Simulation summary

According to r²SCAN, Reuss's bound at 300 K, sodalite-type tetracalcium trialuminate has a Reuss bulk modulus KR at 300 K (r2SCAN) of 98.6 GPa.

According to r²SCAN, Reuss's bound at 300 K, Y2NiZn [Amm2, #38] has a Reuss bulk modulus KR at 300 K (r2SCAN) of 64.1 GPa.